DFT results

O5SiSr3 (No. 130) by r2SCAN0 -> volume of the conventional unit cell (36 atoms) 514.8 Å³
BeGa2Ti3 (P-3m1) by MACE-MPA-0 (machine-learned potential) -> unit-cell volume 88.46 Å³, number of formula units Z 1, volume per atom 14.74 Å³
SrTbCuS3 (Cmcm) by DFT (r2SCAN) -> unit cell volume 525.6 Å³, number of formula units Z 4, volume per atom 21.90 Å³
PdTlYb (No. 189) by DFT (r2SCAN) -> unit-cell volume (Z = 3) 201.2 Å³
AlIn3Sb4 (No. 38) by DFT (r2SCAN) -> cell volume 538.9 Å³, number of formula units Z 2, volume per atom 33.68 Å³
BrI3Tc (No. 11) by r2SCAN+rVV10 -> volume of the unit cell 334.3 Å³, number of atoms in the cell 10, volume per atom 33.43 Å³
ZrPtSe3Te (Cm) by rev-vdW-DF2 -> unit-cell volume 302.1 Å³, number of formula units Z 2
AlFe2InRh2Ti2 (No. 115) by BEEF-vdW -> cell volume V 113.5 Å³, number of formula units Z 1